According to r2SCAN meta-GGA, LiMg₂In₃ (space group No. 65) has a reflectance trough wavelength of 650 nm and a reflectance at the dip of 65 %.

According to DFT (PBEsol), Cu₄ZrTe₄ (space group No. 121) has a reciprocal of the direction-averaged inverse hole effective mass of 0.575 m₀, a Hill-averaged shear modulus G_H of 29.50 GPa, a polycrystalline Young's modulus (Hill) of 76.36 GPa, a C11 of 89.15 GPa and a C12 of 43.59 GPa.

According to r2SCAN meta-GGA, HfMoMn (space group Imma) has a crystallographic density D_x of 11.06 g cm⁻³, a decomposition energy (negative if stable) of 44 meV atom⁻¹, a cohesive energy per atom of 5.21 eV atom⁻¹ and a density of states at the Fermi level of 0.61 per eV per atom.

According to HSE06, on the structure from r2SCAN, of the electrons alone, at long wavelengths, Ti₂Ta₃V₃O₁₆ (space group No. 1) has an index of refraction (n) of 2.303 and an optical anisotropy Δn of 0.102.

At the r2SCAN meta-GGA level, FeCoGa₂ (space group No. 123) shows an atomic volume of 12.1 Å3/atom.

According to r2SCAN meta-GGA, ScNi₄Al₈ (space group No. 139) has an unsigned quadrupole coupling constant (QCC) of Ni of 13.1 MHz and a highest Ni NQR frequency of 6.61 MHz.

According to r2SCAN+U, Na5MnZr2F15 (space group Cmcm) has an average Na Bader charge of 0.92 e, an average Mn Bader charge of 1.66 e, an average Zr Bader charge of 2.87 e and an average F Bader charge of -0.80 e.

At the r2SCAN meta-GGA level, NaLaCdF₆ (space group No. 143) shows a ΔE_f of -3.48 eV atom⁻¹.

At the r2SCAN meta-GGA level, CaPd₂In₄ (space group No. 62) shows a mean Ca Bader volume of 14.4 Å^3, a mean Pd Bader volume of 23.2 Å^3 and a mean In Bader volume of 22.8 Å^3.

At the r2SCAN+rVV10 level, SrBi4S7 (space group Cm) shows a magnetization M of 0.00 μB/atom.

According to r2SCAN+rVV10 with HSE06 band edges, R-3c PrAlO3(10-14) on P-4m2 InGaSb2(100) [zincblende (110)] (remark: 4f levels left out) has a band offset VBM(PrAlO₃) − VBM(InGaSb₂) of -3.97 eV and a band offset CBM(PrAlO₃) − CBM(InGaSb₂) of 1.36 eV.

At the r2SCAN+rVV10 level, P63/mmc InSe(0001) on Fd-3m Ge(111) shows a work per unit area to separate the interface into two free surfaces of 0.574 J/m², a shortest distance across the interface of 3.42 Å and a potential step due to the interface dipole of -0.0542 eV.

At the SevenNet-l3i5 (machine-learned potential) level, substitutional Ga on the B site (Ga_B) in Ta₂CrB₂ (space group No. 127) (1 out of 12) shows a substitution energy E_sub of 3.08 eV.

At the r2SCAN meta-GGA level, SrCa₂Fe₆As₆ (space group No. 12) shows a ΔE_f of -0.60 eV atom⁻¹.

At the G0W0+BSE level, magnesium cyanamide (space group No. 166) (under uniaxial strain of -1% in the [0001] direction) shows a lowest direct exciton binding energy of 1.303 eV and a refractive index at 589 nm including excitonic effects of 1.901.

At the r2SCAN meta-GGA level, Mg₈Mn (space group No. 139) shows an average Mg Bader charge of 0.50 e and an average Mn Bader charge of -4.02 e.